r²SCAN gives NaHg2AlO4 [P2/c] a signed distance to the hull of all other phases (positive above) of 70 meV per atom.
r²SCAN predicts that Ti8C4N3 [C2/m] has a real relative permittivity (n² − k²) at 633 nm of 1.9 and an imaginary relative permittivity (2nk) at 633 nm of 16.
r²SCAN+rVV10 predicts that Ba8RhP3Br4 [R-3m] has a ΔHf of -1.7 eV atom⁻¹.
r²SCAN+rVV10 predicts that Sr3Y3MgS8 [R-3m] has a DOS at EF of 0.20 per eV per atom.
r²SCAN gives double perovskite Sr2CaTeO6 an electric field gradient Vzz at Sr of -4.60 ×10²¹ V/m², an electric field gradient asymmetry η at the strontium nucleus of 0.40, a Sr NQCC (absolute value) of 33.9 MHz, a highest Sr NQR frequency of 5.58 MHz, an electric field gradient Vzz at Ca of 0.40 ×10²¹ V/m² and an electric field gradient asymmetry η at the calcium nucleus of 0.38.
r²SCAN with spin–orbit coupling gives electrons in palladium thiophosphate [P-3m1] a Seebeck coefficient α for a doping density of 1e+18/cm³ at 300 K of -604 μV K⁻¹, a Seebeck coefficient α for a doping density of 1e+19/cm³ at 300 K of -407 μV K⁻¹, a Seebeck coefficient α for a doping density of 1e+20/cm³ at 300 K of -219 μV K⁻¹ and a Seebeck coefficient α for a doping density of 1e+21/cm³ at 300 K of -59 μV K⁻¹.
r²SCAN predicts that Na2PdIn8 [P4/mmm] has a minimum palladium–indium bond distance d_min of 2.79 angstrom, an In–In nearest-neighbor distance of 3.07 angstrom and a minimum sodium–indium bond distance d_min of 3.24 angstrom.
r²SCAN predicts that Cs4RbK3F8 [R-3m] has a hole effective mass in the ab plane of 5.0 m0 and a hole effective mass along c of 5.2 m0.